Crystal; Symmetry; Functional; Remark; Result
YHBrI; P6_3mc, #186; rVV10; -; "unit cell volume 196.8 Å³; number of formula units Z 2"
ordered Ta0.5Nb0.5AsO5; Amm2, #38; r2SCAN+D3(BJ); -; "unit cell volume 409.3 Å³; number of atoms in the cell 28"
Pd3C2; P-31m; r²SCAN; -; "unit cell volume 789.6 Å³; number of formula units Z 12"
SnSiGe5C; Cm, #8; BEEF-vdW; -; unit cell volume (16 atoms) 346.0 Å³
V2WSi2; P4/mbm, #127; MACE-MPA-0 (machine-learned potential); -; unit cell volume (10 atoms) 133.9 Å³
ZrTiN2I2; Pmm2, #25; PBE+D3(BJ); -; "unit cell volume 133.1 Å³; number of formula units Z 1; volume per atom 22.18 Å³"
ZrCu2Sn; Fm-3m, #225; PET-MAD-S 1.6 (machine-learned potential); -; "unit cell volume 263.0 Å³; number of atoms in the cell 16; volume per atom 16.44 Å³"
MgHg2STe2; P3m1; PET-OMAD-S (machine-learned potential); -; "unit cell volume (6 atoms) 184.5 Å³; volume per atom 30.75 Å³"
BaGdS2; R-3m; GGA-PBEsol; -; unit cell volume (hexagonal axes, Z = 3) 305.4 Å³
Ta5Pt; C2/m, #12; MS-PBEl; -; "unit cell volume 206.4 Å³; number of atoms in the cell 12"
UB2C; Pmma; r²SCAN; -; unit cell volume (Z = 2) 88.40 Å³
Sc3ZrCu2; P4/mmm; AM05; -; "unit cell volume 112.0 Å³; number of atoms in the cell 6"
Mn2HfTeO8; Cmmm; MACE-MPA-0 (machine-learned potential); doubtful: it relaxed to a cell whose proportions differ from the given one's by over 8%; "unit cell volume 288.9 Å³; number of atoms in the cell 24"
Y2N; I41/amd; HSE; -; "unit cell volume (Z = 4) 248.9 Å³; volume per atom 20.74 Å³"
perovskite KFeF3; -; GGA-PBEsol; not the ground state; unit cell volume (5 atoms) 68.21 Å³
RbCoGe3O8; C2, #5; PBE+U; -; "unit cell volume (52 atoms) 901.2 Å³; volume per atom 17.33 Å³"
Pb4GeSn3; P2, #3; rVV10; -; "unit cell volume 312.9 Å³; number of formula units Z 1"
Er2NiSn6; Amm2, #38; r²SCAN; -; "unit cell volume 437.2 Å³; number of atoms in the cell 18"
Ga2PN; P-4m2, #115; PET-MAD-S 1.6 (machine-learned potential); -; "unit cell volume 61.87 Å³; number of atoms in the cell 4"
Hf15ReO32; P1, #1; r²SCAN; -; "unit cell volume 536.6 Å³; number of formula units Z 1; volume per atom 11.18 Å³"
CaZnO2; P4/mmm, #123; optB88-vdW+U; -; unit cell volume (4 atoms) 48.64 Å³
PdSeS; Pca2_1, #29; GGA-PBEsol; -; unit cell volume (Z = 4) 238.8 Å³
GeSi6; R3m, #160; GFN1-xTB (tight binding); -; "unit cell volume (hexagonal axes) 935.6 Å³; number of atoms in the cell 42"
Zr3Cu4Si4; Immm, #71; r²SCAN; -; unit cell volume (22 atoms) 326.5 Å³